Calculations on Ti2RuRh9 (P4/mmm) with r2SCAN meta-GGA yield a plasma frequency of 5.17 eV, a root-mean-square Fermi velocity of 4.44 ×10⁵ m/s, a λ × ρ0 of 8.91 ×10⁻¹⁶ Ω m², a smallest principal plasma frequency of 3.72 eV, a maximum plasma frequency of 5.75 eV and a resistivity × MFP along the best axis of 7.25 ×10⁻¹⁶ Ω m².